Calculated properties

* Ba$_2$C$_6$N in P$\bar{3}$m1, trigonal: r2SCAN, from the optical spectrum intraband plasma frequency 4.00 eV
* C$_4$NbZr$_3$ in Cmmm, orthorhombic: r2SCAN, from the optical spectrum intraband plasma frequency 5.05 eV
* AlCuPd$_2$Zn$_2$ in Pmc2$_1$, orthorhombic: r2SCAN, from the optical spectrum intraband plasma frequency 7.13 eV
* Cs$_2$GaO$_2$ in Ibam, orthorhombic, wavelength: 555, thickness: 200: r2SCAN, from the optical spectrum intraband plasma frequency 1.67 eV
* PbSe$_2$Ta in P$\bar{6}$m2, hexagonal: r2SCAN, from the optical spectrum intraband plasma frequency 4.04 eV
* Pd$_{13}$Se$_2$ in P$\bar{1}$, triclinic: r2SCAN, from the optical spectrum intraband plasma frequency 2.83 eV
* ScTe$_6$Y in Pmmn, orthorhombic: r2SCAN+rVV10, from the optical spectrum intraband plasma frequency 6.05 eV
* CuZn$_7$ in Fm$\bar{3}$m, cubic: r2SCAN, from the optical spectrum intraband plasma frequency 9.63 eV